{"formula": "Mo2PtTi3", "sg": "Cmmm", "xc": "EAM (force field)", "cell volume (Z = 4) [Å³]": 394.6}
{"formula": "ordered CdSe0.75Te0.25", "sg": "P3m1", "xc": "GGA-PBEsol", "volume of the conventional unit cell [Å³]": 237.5, "number of atoms in the cell": 8}
{"formula": "Hg7Cd24PdTe32", "sg": "P2", "xc": "r2SCAN+rVV10", "volume of the unit cell (Z = 1) [Å³]": 2200}
{"formula": "Al2BIn3P6", "sg": "P3m1", "xc": "MACE-MPA-0 (machine-learned potential)", "cell volume V (12 atoms) [Å³]": 265.8}